First-principles data

We ran r2SCAN+rVV10 on hexagonal Ta4AlC3(0001) on an orthorhombic SrSnO3(001) substrate and found that its shortest distance across is 2.05 Å and its interface dipole is 0.93 eV. We ran r2SCAN+rVV10 on pyrite-type PdSb2(100) on a β-SiB3(100) substrate and found that its shortest distance across is 2.22 Å and its interface dipole is -0.42 eV.